Rb$_{2}$NaVSe$_{4}$ [Fddd, No. 70] by r²SCAN+rVV10 => electric field gradient (EFG) V$_{zz}$ at selenium nuclei 4.58 ×10²¹ V/m², EFG asymmetry parameter η at the Se site 0.20
MgBeSn2P4 [I-4] by r²SCAN+SOC => intrinsic carrier density at 900 K 1.5e+16 cm⁻³
Au2SnSb [R-3m], (10-10) surface, 11.7 Å film by r2SCAN meta-GGA => calculated bandgap energy 0.00 eV
MgBi2 [C2/m] by r²SCAN+rVV10 => Fermi-level density of states 0.39 per eV per atom
Na$_{3}$HfV$_{2}$Se$_{6}$ [C2/m, No. 12] by r2SCAN meta-GGA => average QTAIM charge of Na 0.85 e, average QTAIM charge of Hf 2.13 e, average QTAIM charge of V 1.36 e, average QTAIM charge of Se -1.24 e
AuZnAs [F$\bar{4}$3m, No. 216] by DFT (PBEsol) => electronic DOS in a window of about ±0.4 eV centered on the Fermi energy 0.320 states/eV per atom
Si4GeSn3 [Cm], -2% uniaxial strain along [100] by SevenNet-l3i5 (machine-learned potential) => lowest zone-center optical phonon frequency (negative if imaginary) 72.48 1/cm
C$_{11}$H$_{14}$O$_{3}$ [P1, No. 1] by r²SCAN+rVV10 => average QTAIM charge of C 0.26 e, average QTAIM charge of H 0.05 e, average QTAIM charge of O -1.16 e
BiTeF [P3m1, No. 156], [11$\bar{2}$0] axis strained by +1.6%, remaining dimensions unchanged by rVV10 (remark: without LO-TO splitting) => ω$_{max}$(Γ) 163 1/cm
rhombohedral MgNiFe₄O₈ [R3m] by r²SCAN+U => formation enthalpy -1.82 eV/atom
EuCuSn$_{2}$ [Cmcm, No. 63] by r2SCAN meta-GGA => plasma frequency ω$_{p}$ 3.30 eV, v$_{F}$,rms 4.76 ×10⁵ m/s, product of electrical resistivity ρ and carrier mean free path λ 23.3 ×10⁻¹⁶ Ω m², lowest plasma frequency ω$_{p}$ 2.32 eV, largest principal plasma frequency 3.81 eV, electrical resistivity times electron mean free path (ρ·λ) for transport along the best axis 18.9 ×10⁻¹⁶ Ω m²
MgSeO$_{3}$ [Pnma, No. 62], $\mathrm{Fe_{Mg}}$ defect, Δμ at the growth limit of lowest defect ΔH$_{f}$ by r²SCAN with HSE06 band edges => ΔE$_{f}$(q = -1) with the Fermi energy at the VBM 5.52 eV, ΔE$_{f}$(q = -2) with the Fermi energy at the VBM 10.56 eV
Au(111) [Fm$\bar{3}$m] covered by Ru$_{4}$Si$_{3}$(001) [Pnma] by r²SCAN+rVV10 => interfacial work of separation 2.80 J m-2, shortest interfacial contact distance 2.48 angstrom, interfacial contact potential -0.689 eV
WTi$_{2}$VC$_{4}$ [R3m, No. 160] by DFT (PBEsol) => electronic DOS in a window of about ±0.2 eV centered on the Fermi energy 0.416 states/eV per atom, polycrystalline shear modulus in the Voigt-Reuss-Hill approximation 210.9 GPa, Young's modulus (Voigt–Reuss–Hill average) 515.8 GPa, elastic stiffness coefficient c$_{11}$ 588.0 GPa, elastic stiffness coefficient c$_{12}$ 152.5 GPa, elastic stiffness coefficient c$_{13}$ 191.7 GPa
MgPb$_{4}$Se$_{5}$ [R$\bar{3}$m, No. 166] by HSE06 hybrid DFT => unit-cell edge length a 4.253 angstrom, cell parameter along the c axis 52.65 angstrom, density ρ 7.540 g/cc, mean NN distance 2.993 angstrom
kyanite (Al$_{2}$SiO$_{5}$), $\mathrm{O_{i}}$ defect by HSE06 hybrid DFT => (1+/2+) CTL above the VBM 0.44 eV, (1+/2+) CTL below the CBM 7.27 eV, (0/1+) CTL above the VBM 1.14 eV, donor ionization energy (0/1+) 6.58 eV, (2−/0) CTL above the VBM 3.85 eV, (2−/0) CTL below the CBM 3.87 eV
AgSe$_{2}$ [C2/m, No. 12] by r²SCAN+rVV10 => electric field gradient (EFG) V$_{zz}$ at silver nuclei 12.1 ×10²¹ V/m², EFG asymmetry parameter η at the Ag site 0.11
KNaLaNbO5 [P4/nmm] by r2SCAN meta-GGA => effective mass of holes in the a–b plane 1.7 m0
FeNiPdPt [I$\bar{4}$m2, No. 119] by r2SCAN meta-GGA => spectral reflectance R(λ) at 450 nm 66 %, spectral reflectance R(λ) at 550 nm 67 %, spectral reflectance R(λ) at 633 nm 68 %, spectral reflectance R(λ) at 650 nm 68 %
Ra$_{2}$MgNpO$_{6}$ [Fm$\bar{3}$m, No. 225] by r²SCAN+U => E$_{hull}$ 0.0 meV atom⁻¹, density ρ 8.84 g/cc
Sr$_{2}$Mg$_{3}$ZnGe$_{4}$ [P$\bar{4}$m2, No. 115] by r2SCAN meta-GGA => electric field gradient (EFG) V$_{zz}$ at strontium nuclei 2.09 ×10²¹ V/m², EFG asymmetry parameter η at the Sr site 0.39, absolute value of eQV_zz/h at the strontium nucleus 15.4 MHz, highest Sr NQR frequency 2.54 MHz, electric field gradient (EFG) V$_{zz}$ at zinc nuclei -0.14 ×10²¹ V/m², EFG asymmetry parameter η at the Zn site 0.00
In$_{6}$As$_{5}$Sb [P3m1, No. 156] by LAK (remark: doubtful: it includes the strain energy of another functional's geometry) => formation enthalpy -0.39 eV/atom
MgZnMn$_{2}$O$_{6}$ [R3, No. 146] by r²SCAN+U => single-crystal elastic constant C11 347 GPa, single-crystal elastic constant C12 136 GPa, single-crystal elastic constant C13 108 GPa, single-crystal elastic constant C33 280 GPa, single-crystal elastic constant C44 65.6 GPa, single-crystal elastic constant C14 13.9 GPa
changoite (Na$_{2}$Zn(SO$_{4}$)$_{2}$·4H$_{2}$O) by r2SCAN meta-GGA => constant-volume specific heat (Cv, 298 K) 0.930 J/(g K)